compound, space group, theory, result
TiMo5, C2/m, r2SCAN, cell volume V (12 atoms) 187.2 Å³
Sr4Ir4CdInSi2, I4mm, r2SCAN, unit-cell volume 586.4 Å³; number of atoms in the cell 24; volume per atom 24.43 Å³